hexagonal KCd(CO3)F (space group No. 188) by DFT (r2SCAN) => refractive indices for light polarised (across c) 1.629, refractive indices for light polarised (along c) 1.500
TlClO3 (space group R3m) by DFT (r2SCAN) => refractive indices for light polarised (across c) 1.839, refractive indices for light polarised (along c) 1.707
Sr4OI6 (space group P63mc) by r²SCAN and r²SCAN+rVV10 => refractive indices for light polarised (across c) 1.979, refractive indices for light polarised (along c) 1.980
hexagonal tungsten diselenide (space group No. 187) by r²SCAN and r²SCAN+rVV10 => refractive indices for light polarised (across c) 3.790, refractive indices for light polarised (along c) 2.469; vs experiment: WSe2 (2H, P63/mmc): refractive index = 4.35 (single crystal, in the basal plane, 298 K, long-wavelength limit, interference fringes); WSe2 (P63/mmc): refractive index = 4.5
orthorhombic Li3AlSiO5 (space group No. 33) by DFT (r2SCAN) => refractive indices for light polarised (along a) 1.605, refractive indices for light polarised (along b) 1.604, refractive indices for light polarised (along c) 1.624
tetragonal silicon diselenide (space group No. 122) by DFT (r2SCAN) => refractive indices for light polarised (across c) 2.438, refractive indices for light polarised (along c) 2.459
tetragonal YBiCu2O2S2 (space group No. 99) by DFT (r2SCAN) => refractive indices for light polarised (across c) 2.950, refractive indices for light polarised (along c) 2.793